crystal & space group & functional & average bond length from N to its 4 closest atoms [Å] & average bond length from C to its 4 closest atoms [Å] \\
\hline
Zr$_3$Ti$_6$C$_2$N & C2/m, no. 12 & DFT (r2SCAN) & 2.062 & 2.085 \\